Simulation summary

| Formula | Space group | Functional | Average linear coefficient of thermal expansion (CTE) at 100 K [ppm/K] | Average linear coefficient of thermal expansion (CTE) at 200 K [ppm/K] | Average linear coefficient of thermal expansion (CTE) at 300 K [ppm/K] | Average linear coefficient of thermal expansion (CTE) at 400 K [ppm/K] | Average linear coefficient of thermal expansion (CTE) at 500 K [ppm/K] | Average linear coefficient of thermal expansion (CTE) at 700 K [ppm/K] |
|---|---|---|---|---|---|---|---|---|
| Ta5Ni4P4 | I4/m | r2SCAN meta-GGA | 4.4 | 6.8 | 7.6 | 8.0 | 8.2 | 8.4 |